Computed values

compound, space group, case, experiment, method, result
TiTaWAl5, No. 123, -, -, DFT-r2SCAN, electronic DOS in a window of about ±0.2 eV centered on the Fermi energy 0.485 states/eV per atom
TiNbCAs, P4/mmm, -, -, DFT-PBE, electronic DOS in a window of about ±0.2 eV centered on the Fermi energy 0.570 states/eV per atom; Fermi velocity averaged over the Fermi surface 5.301 10⁵ m/s
D022 titanium trialuminide, No. 139, at 3 GPa, -, DFT (LDA), electronic DOS in a window of about ±0.2 eV centered on the Fermi energy 0.426 states/eV per atom; Fermi velocity averaged over the Fermi surface 4.634 10⁵ m/s
kotulskite (palladium monotelluride), -, at 2 GPa, -, DFT-PBE, electronic DOS in a window of about ±0.2 eV centered on the Fermi energy 0.486 states/eV per atom; Fermi velocity averaged over the Fermi surface 5.878 10⁵ m/s
HfZrC2, No. 166, "(0001)-plane biaxial strain: -1.5%, cell clamped out of plane", -, DFT-PBEsol, electronic DOS in a window of about ±0.2 eV centered on the Fermi energy 0.146 states/eV per atom; strain-induced change in total energy 11.03 meV/atom; direction-averaged in-plane stress σip (positive for tension) -9.606 GPa
Sr2NbWO6, No. 83, at 8 GPa, -, SCAN, electronic DOS in a window of about ±0.2 eV centered on the Fermi energy 0.233 states/eV per atom
WMoN, R3m, -, -, DFT (LDA), electronic DOS in a window of about ±0.2 eV centered on the Fermi energy 0.536 states/eV per atom; Fermi velocity averaged over the Fermi surface 4.178 10⁵ m/s
SnSTe, -, "sheet, parallel-stacked bilayer, Te on top of Te", -, r2SCAN+D3(BJ), electronic DOS in a window of about ±0.2 eV centered on the Fermi energy 0.238 states/eV per atom; interlayer binding energy of the bilayer 0.308 J m⁻²
rhombohedral Sb, R-3m, "(11-20) surface, 4.4 Å film", -, DFT-PBE, electronic DOS in a window of about ±0.2 eV centered on the Fermi energy 0.303 states/eV per atom
SrAl4, No. 139, -, -, DFT-PBEsol, electronic DOS in a window of about ±0.2 eV centered on the Fermi energy 0.240 states/eV per atom; G_VRH 23.34 GPa; Hill Young's modulus EH 61.70 GPa; elastic stiffness coefficient c11 78.57 GPa; elastic stiffness coefficient c12 48.63 GPa; elastic stiffness coefficient c13 35.78 GPa
hcp metallic silver, -, -0.5% biaxial strain parallel to (0001), "unstrained Ag (Fm-3m): plasma energy = 9.12 eV (Drude model), plasma energy = 8.88 eV (Drude fit to reflectance), plasma energy = 9.2 eV (optical constants)", DFT-PBEsol, "electronic DOS in a window of about ±0.2 eV centered on the Fermi energy 0.290 states/eV per atom; Fermi velocity averaged over the Fermi surface 12.90 10⁵ m/s; ħω_p (directional average) 9.069 eV; intraband plasma energy for polarisation parallel to the basal plane 9.068 eV; bare c-axis plasma frequency ωp,c 9.072 eV; bulk resistivity × MFP, directional mean 8.203 10⁻¹⁶ Ω m²"
RuIr, No. 123, -, -, DFT (LDA), electronic DOS in a window of about ±0.2 eV centered on the Fermi energy 0.855 states/eV per atom; Fermi velocity averaged over the Fermi surface 7.299 10⁵ m/s